DFT-r2SCAN gives rhombohedral Tl₂AgAl₃F₁₂ (thallium silver aluminum fluoride) (R-3m, No. 166) an energy above the convex hull of 0.0 meV atom⁻¹, a cohesive energy of the solid of 4.75 eV atom⁻¹, a ρ of 5.49 g/cm³ and a formation energy with SOC of -3.152 eV atom⁻¹.
DFT-PBEsol predicts that tetragonal Au1 Cs5 O2 Te1 (P4/mmm, No. 123) (remark: doubtful) has a static εr of 10.9.
r2SCAN+rVV10 predicts that C18H22N2O6 (C2) has a single-crystal elastic constant C46 of -0.8 GPa.
DFT-r2SCAN gives tetragonal Ca₂Ag₄InGa₃ intermetallic (P-4m2, No. 115) a real part ε1 of the complex permittivity for 633 nm light of -17 and an ε″(633 nm) of 12.
DFT-r2SCAN predicts that rhombohedral Li₃CeSe₃ (lithium cerium selenide) (R-3, No. 148) has a cell volume per atom of 23.7 Å^3/atom.
DFT-r2SCAN predicts that hexagonal C2 Hf4 Sb1 Te1 (P-6m2, No. 187) has a CIELAB lightness L* of 75, a CIELAB red-green coordinate a* of 4, a yellowness (b*) of 11 and a C* of 12.
DFT-r2SCAN gives rhombohedral SrCeN₂ (strontium cerium nitride) (R-3m, No. 166) a single-crystal elastic constant C11 of 232 GPa, a single-crystal elastic constant C12 of 96.1 GPa, a single-crystal elastic constant C13 of 65.0 GPa, a single-crystal elastic constant C33 of 209 GPa, a single-crystal elastic constant C44 of 55.1 GPa and a single-crystal elastic constant C14 of -11.2 GPa.
r2SCAN+U predicts that NiGaTeO6 (P-31c) has an electron band mass of 6.70 m_e.
DFT-r2SCAN gives Hf2Zr4In3N3 (C2/c) a number of 5d electrons per hafnium atom in filled states of 2.7, a hafnium 5d band centre (filled states only, Fermi level at zero) of -3.02 eV, a number of 4d electrons per zirconium atom in filled states of 2.8, a zirconium 4d band centre (filled states only, Fermi level at zero) of -2.76 eV, a number of 5s electrons per indium atom in filled states of 1.1 and an indium 5s band centre (filled states only, Fermi level at zero) of -5.79 eV.
DFT-r2SCAN predicts that Ba2ZnIn3Ga4 (P-4m2) has a hyperbolic bandwidth of 0.00 eV and a mean interband ε″ (800–2500 nm) of 27.
DFT-r2SCAN gives orthorhombic Rh₂PtSn₂ intermetallic (Cmc2₁, No. 36) a N(EF) of 0.42 per eV per atom.
DFT-HSE06 gives monoclinic AgFe₂Br₈ (silver iron bromide) (C2/m, No. 12) a calculated minimum direct band gap of 0.81 eV.
DFT-r2SCAN gives Pt2Te (P63/mmc) an electron–phonon coupling constant λ of 0.48, a proportion of the total e-ph coupling strength λ carried by the three lowest-lying branches of 33 %, a superconducting critical temperature Tc of 0.62 K, a superconducting Tc from anisotropic theory of 0.78 K, a McMillan superconducting critical temperature of 0.71 K and a Tc (Allen-Dynes) of 0.72 K.
r2SCAN+rVV10 predicts that PtTe2 (P63mc) has an electron affinity EEA of the free-standing monolayer of 4.12 eV, a layer thickness z_max − z_min from atomic coordinates of 2.81 Å, a monolayer strain on release from the crystal of -0.9 %, a bulk interlayer spacing of 5.74 Å and a shortest interlayer contact distance d_min of 3.75 Å.
DFT-r2SCAN gives tetragonal Ni₅CuZn₄ intermetallic (P4/mmm, No. 123) a real part ε1 of the complex permittivity for 633 nm light of -7.8 and an ε″(633 nm) of 15.
DFT-HSE06 predicts that monoclinic CsMgCl₃·6H₂O (C2/c, No. 15) has a calculated minimum direct band gap of 6.40 eV and a calculated band-gap energy (incl. SOC) of 6.36 eV.